When Sc6Fe15Ga8 (Fm-3m) is calculated with a learned potential, quasi-harmonic to first order, at constant pressure, without any electrons' part, on a structure that the potential relaxed and DFT didn't, the heat capacity at constant pressure at 300 K by a learned potential is 690 J/(mol K). When Al₆Ga₆La₄Pd (Im3̄m) is calculated with a learned potential, quasi-harmonic to first order, at constant pressure, on a structure that the potential relaxed and DFT didn't, the heat capacity at constant pressure at 300 K by a learned potential is 410 J/(mol K). When C₄Cr₃Tc₂ (R3m) is calculated with a learned potential, quasi-harmonic to first order, at constant pressure, without any electrons' part, on a structure that the potential relaxed and DFT didn't, the heat capacity at constant pressure at 300 K by a learned potential is 159.3 J/(mol K). When MnAl2Te4 (I-4) is calculated with a learned potential, quasi-harmonic to first order, at constant pressure, without any electrons' part, on a structure that the potential relaxed and DFT didn't, the heat capacity at constant pressure at 300 K by a learned potential is 163.8 J/(mol K). When GeO₆SbY (P312) is calculated with a learned potential, quasi-harmonic to first order, at constant pressure, without any electrons' part, on a structure that the potential relaxed and DFT didn't, the heat capacity at constant pressure at 300 K by a learned potential is 161.1 J/(mol K). We ran a learned potential, quasi-harmonic to first order, at constant pressure, on a structure that the potential relaxed and DFT didn't on Cu2NiO3 (Pmmn) and found that its heat capacity at constant pressure at 300 K by a learned potential is 121.2 J/(mol K). We ran a learned potential, quasi-harmonic to first order, at constant pressure, on a structure that the potential relaxed and DFT didn't on BiNi (P6₃/mmc) and found that its heat capacity at constant pressure at 300 K by a learned potential is 49.6 J/(mol K). When AgCsSe (Cmcm) is calculated with a learned potential, quasi-harmonic to first order, at constant pressure, without any electrons' part, on a structure that the potential relaxed and DFT didn't, the heat capacity at constant pressure at 300 K by a learned potential is 75.0 J/(mol K). When corundum-type Ti2O3 (R-3c) is calculated with a learned potential, quasi-harmonic to first order, at constant pressure, without any electrons' part, on a structure that the potential relaxed and DFT didn't, the heat capacity at constant pressure at 300 K by a learned potential is 93.5 J/(mol K). Experiment gives it a heat capacity of 23.27 cal/(mol K) (298 K). We ran a learned potential, quasi-harmonic to first order, at constant pressure, without any electrons' part, on a structure that the potential relaxed and DFT didn't on Y2Si2O7 (C2) and found that its heat capacity at constant pressure at 300 K by a learned potential is 188 J/(mol K). We ran a learned potential, quasi-harmonic to first order, at constant pressure, without any electrons' part, on a structure that the potential relaxed and DFT didn't on tetragonal Mo₅Si₃ (I4/mcm) and found that its heat capacity at constant pressure at 300 K by a learned potential is 177.6 J/(mol K). In experiments on Mo5Si3 (I4/mcm), the heat capacity is 43.095 cal/(mol K) (298 K). We ran a learned potential, quasi-harmonic to first order, at constant pressure, without any electrons' part, on a structure that the potential relaxed and DFT didn't on Al₂LaZn₉ (I4₁/amd) and found that its heat capacity at constant pressure at 300 K by a learned potential is 296 J/(mol K).